{"compound": "SnSbP", "space_group": "C2/m", "method": "r2SCAN+rVV10", "volume of the unit cell [Å³]": 310.3, "number of atoms in the cell": 12, "volume per atom [Å³]": 25.86}
{"compound": "Heusler TiCo2Al", "space_group": "Fm-3m", "method": "MACE-MPA-0 (machine-learned potential)", "volume of the unit cell (Z = 4) [Å³]": 198.1}